{"formula": "Y2Mg3SiGe", "sg": "P-1", "xc": "SevenNet-l3i5 (machine-learned potential)", "cell volume (14 atoms) [Å³]": 313.4, "volume per atom [Å³]": 22.39}
{"formula": "K2Cu3Cl2F6", "sg": "R-3m", "xc": "r2SCAN+rVV10", "cell volume (hexagonal axes, 39 atoms) [Å³]": 697.3}